Simulation summary

| compound | space group | method | result |
|---|---|---|---|
| ordered CdSe0.5Te0.25S0.25 | Pm | PET-OMAD-S (machine-learned potential) | unit cell volume (8 atoms) 229.4 Å³ |
| MgCaP2Se6 | R3 | r²SCAN+rVV10 | volume of the conventional unit cell (hexagonal axes, Z = 3) 762.3 Å³ |